Rh5Ti4Sc (space group P4/mmm) by GGA-PBEsol => cell volume (10 atoms) 148.1 Å³